Formula	Space group	Theory	Result
magnesium aluminate spinel	-	B1WC	unit cell volume 522.3 Å³; number of formula units Z 8
alpha-hafnium nitride bromide	-	HSE06+D3	unit cell volume (6 atoms) 122.6 Å³; volume per atom 20.43 Å³
Yb2Na4SiP4	#9	r²SCAN	unit-cell volume (44 atoms) 976.8 Å³; volume per atom 22.20 Å³
BiTeI (bismuth telluroiodide)	#186	r2SCAN+D4	unit-cell volume 234.3 Å³; number of formula units Z 2
Ca6PtAg	Amm2	PET-OMat-S (machine-learned potential)	volume of the unit cell (16 atoms) 520.6 Å³
ordered KHgAs0.5Sb0.5	#187	MACE-MPA-0+D3(BJ) (machine-learned potential)	unit cell volume 186.4 Å³; number of atoms in the cell 6; volume per atom 31.06 Å³
Ga2InPd	#63	r²SCAN	unit cell volume 289.3 Å³; number of formula units Z 4
IrMgSb	#216	r²SCAN	volume of the conventional unit cell 240.4 Å³; number of formula units Z 4